Compound; Space group; Functional; Energy above the convex hull [meV per atom]; Cohesive energy (E_coh) [eV atom⁻¹]; Density [g/cc]; Formation energy with SOC [eV atom⁻¹]
monoclinic NiH₃IO₆·6H₂O; Pc; r2SCAN+rVV10; 5; 3.57; 2.87; -0.962